1. orthorhombic BaPtS2 (space group Cmcm, orthorhombic): r2SCAN + spin-orbit coupling (remark: The undoped crystal's own electrons and holes change the coefficient by 10 μV/K or more up to 10¹⁹ per cm³ at 300 K, up to 10²⁰ at 600 K and up to 10²⁰ at 900 K, and the second set's often at heavier doping and lower temperature too. Those values, of which some even have their sign reversed, hang on the gap, and on giving electrons and holes the same relaxation time. r2SCAN usually makes a gap too narrow. HSE06 gives these bands a gap of 0.92 eV) undoped electrical conductivity over relaxation time along the c axis at room temperature 0.15 ×10¹⁸ per Ω m s, undoped electrical conductivity over relaxation time along the c axis at 600 K 3.4 ×10¹⁸ per Ω m s, undoped electrical conductivity over relaxation time along the c axis at 900 K 13 ×10¹⁸ per Ω m s
2. monoclinic NaCrP2S7 (space group C2, monoclinic): r2SCAN shifted to the HSE06 gap energy at which direct absorption first reaches 1 per micrometre 3.09 eV, calculated offset of the absorption onset above the band gap 0.06 eV, energy at which direct absorption first reaches 10 per micrometre 3.46 eV, direct absorption coefficient at 589 nm 0.00 per μm, ideal solar conversion efficiency of a 0.5 micron thick PV cell without phonon-assisted absorption 3.5 %